DFT results

Crystal	Space group	Functional	Remark	Result
Mn$_{2}$FeCrO$_{6}$ (manganese iron chromium oxide)	Ibca, no. 73	r2SCAN+U	-	total spin moment per formula unit 2.0 μB
Ca$_{16}$PdSi$_{7}$O$_{32}$	Cm, no. 8	r2SCAN meta-GGA	the magnetic order is undecided	magnetic moment per formula unit 2.00 μB
V$_{2}$Co$_{10}$PdPt$_{3}$ intermetallic	Pmm2, no. 25	r2SCAN meta-GGA	-	total magnetic moment per formula unit 14.95 μB
CoVO$_{2}$F$_{2}$	Ama2, no. 40	PBE+U	another spin order may be lower	total magnetic moment 2.00 μB per formula unit